Simulation summary

At the AM05 level, Ti5Si3 (pentatitanium trisilicide) (P6_3/mcm) shows a μ_spin(Ti) of 0.00 μB.
According to rev-vdW-DF2, Ti2Na2Sb2O (I4/mmm) has a μ_spin(Ti) of 0.00 μB.